First-principles data

[DFT-r2SCAN] La2SiO5 in C2/c, La 3d core level, reference: fcc lanthanum, in space group 225: initial-state BE shift = -3.66 eV